Calculated properties

Crystal; Symmetry; Theory; Result
Fe-Zn compound Fe2Zn5; P4/mbm, tetragonal; DFT-r2SCAN; "Fe 3d partial density of states at the Fermi level per eV per Fe atom 0.95; Zn 3d partial density of states at the Fermi level per eV per Zn atom 0.010"
HgCdO2(100) (C2/m)/Li2CeN2(0001) (P-3m1); -; r2SCAN+rVV10; "interfacial work of separation 0.88 J m-2; shortest nearest-neighbour distance across the interface 2.06 Å; interface dipole barrier 1.89 eV"